First-principles data

r2SCAN with HSE06 band edges predicts that V_{Ca} in orthorhombic Ca2Sn (Wyckoff 4c, x = 0.02, y = 0.25, z = 0.18, in the chemical potential limit that most favors the defect) has a formation energy with Fermi level at valence band top (charge 0) of 1.30 eV, a formation energy with Fermi level at valence band top (charge -1) of 1.31 eV and a formation energy with Fermi level at valence band top (charge -2) of 1.35 eV.

r2SCAN+rVV10 with HSE06 band edges predicts that Se_{Cd} in Cd4SeS3 (space group Pmn2_1) (Wyckoff site 4b, x = 0.24, y = 0.66, z = 0.98, growth conditions minimizing the defect formation energy) (remark: further charges may be stable) has a formation energy with Fermi level at valence band top (charge +2) of 0.75 eV, a formation energy with Fermi level at valence band top (charge +1) of 1.05 eV, a formation energy with Fermi level at valence band top (charge 0) of 1.73 eV, a formation energy with Fermi level at valence band top (charge -1) of 3.56 eV and a formation energy with Fermi level at valence band top (charge -2) of 5.35 eV.

r2SCAN with HSE06 band edges predicts that K on Ba's site in Ba2TiSi2O8 (space group P4bm) (in the growth that favours it most) (remark: further charges may be stable) has a formation energy with Fermi level at valence band top (charge +1) of 2.44 eV, a formation energy with Fermi level at valence band top (charge 0) of 1.62 eV and a formation energy with Fermi level at valence band top (charge -1) of 3.06 eV.

r2SCAN+rVV10 with HSE06 band edges gives V_{F} in BaBiSe2F (space group P4/nmm) (at the defect's most favorable μ limit) (remark: By its imaginary polar vibration the perfect crystal would distort at 0 K, and these numbers are for the undistorted form) a formation energy with Fermi level at valence band top (charge +1) of -0.74 eV and a formation energy with Fermi level at valence band top (charge 0) of 0.30 eV.

r2SCAN with HSE06 band edges predicts that V_{N} in Na4CdU3N8 (space group R-3m) (Wyckoff site 18h, x = 0.15, y = 0.85, z = 0.1, in equilibrium with the competing phases the compound would decompose into) has a formation energy with Fermi level at valence band top (charge +3) of -0.97 eV, a formation energy with Fermi level at valence band top (charge +2) of -0.59 eV, a formation energy with Fermi level at valence band top (charge +1) of 0.44 eV and a formation energy with Fermi level at valence band top (charge 0) of 1.72 eV.

r2SCAN with HSE06 band edges predicts that Cl on O's site in La3AlO6 (space group Cmc21) (site 4a at 0 0.45 0.69, in the growth that favours it most) (remark: further charges may be stable) has a formation energy with Fermi level at valence band top (charge +1) of -2.43 eV, a formation energy with Fermi level at valence band top (charge 0) of 2.52 eV and a formation energy with Fermi level at valence band top (charge -1) of 7.40 eV.

r2SCAN with HSE06 band edges gives Al on Ge's site in CdGeAsP (space group Cc) (in the growth that favours it most) a formation energy with Fermi level at valence band top (charge 0) of 0.83 eV and a formation energy with Fermi level at valence band top (charge -1) of 0.84 eV.

r2SCAN with HSE06 band edges predicts that Mg_{Cu} in Cu2HgGeSeS3 (space group Cm) (at the defect's most favorable μ limit) (remark: further charges may be stable) has a formation energy with Fermi level at valence band top (charge +1) of -0.07 eV and a formation energy with Fermi level at valence band top (charge 0) of 0.87 eV.

r2SCAN+rVV10 with HSE06 band edges gives V_{As} in BaSr2As2 (space group P-3m1) (at the defect's most favorable μ limit) (remark: further charges may be stable) a formation energy with Fermi level at valence band top (charge +2) of -0.93 eV and a formation energy with Fermi level at valence band top (charge +1) of 0.05 eV.

r2SCAN+rVV10 with HSE06 band edges predicts that Te on Cd's site in Cd4TeSe3 (space group Pmm2) (site 1a at 0 0 0, in the growth that favours it most) has a formation energy with Fermi level at valence band top (charge +2) of 0.80 eV, a formation energy with Fermi level at valence band top (charge +1) of 1.04 eV, a formation energy with Fermi level at valence band top (charge 0) of 1.64 eV, a formation energy with Fermi level at valence band top (charge -1) of 3.08 eV and a formation energy with Fermi level at valence band top (charge -2) of 4.59 eV.

r2SCAN with HSE06 band edges gives V_{O} in BaGe4O9 (space group P321) (Wyckoff position 6g (0.25, 0.51, 0.33), chemical potential limit giving the lowest defect formation energy) (remark: further charges may be stable; The perfect crystal gains by a distortion that a defect or a carrier set off in another calculation, so it is probably unstable at 0 K, and these numbers are for the undistorted form) a formation energy with Fermi level at valence band top (charge +2) of -4.67 eV, a formation energy with Fermi level at valence band top (charge +1) of -1.66 eV and a formation energy with Fermi level at valence band top (charge 0) of 0.80 eV.

r2SCAN with HSE06 band edges gives V_{Ca} in insoluble anhydrite (CaSO4) (at the defect's most favorable μ limit) (remark: further charges may be stable) a formation energy with Fermi level at valence band top (charge -1) of 4.35 eV and a formation energy with Fermi level at valence band top (charge -2) of 6.96 eV.

r2SCAN with HSE06 band edges gives a Dy-on-Cu antisite defect in CuDy3GeSe7 (space group P63) (at the defect's most favorable μ limit) (remark: further charges may be stable) a formation energy with Fermi level at valence band top (charge +2) of -0.14 eV and a formation energy with Fermi level at valence band top (charge 0) of 3.55 eV.

r2SCAN+rVV10 with HSE06 band edges gives Sb_{S} in kermesite (Sb2OS2) (Wyckoff 2i, x = 0.49, y = 0.31, z = 0.2, growth conditions giving the defect its lowest formation energy) a formation energy with Fermi level at valence band top (charge -1) of 2.10 eV.

r2SCAN with HSE06 band edges gives Er on Zn's site in Zn2Ge2AsP3 (space group C2) (in the growth that favours it most) a formation energy with Fermi level at valence band top (charge +1) of 1.74 eV, a formation energy with Fermi level at valence band top (charge 0) of 3.29 eV, a formation energy with Fermi level at valence band top (charge -1) of 5.09 eV, a formation energy with Fermi level at valence band top (charge -2) of 7.13 eV and a formation energy with Fermi level at valence band top (charge -3) of 9.06 eV.

r2SCAN with HSE06 band edges gives Cl on O's site in Y4Al2O9 (space group P21/c) (site 4e at 0.19 0.0 0.61, in the growth that favours it most) a formation energy with Fermi level at valence band top (charge +1) of -3.67 eV and a formation energy with Fermi level at valence band top (charge -1) of 7.24 eV.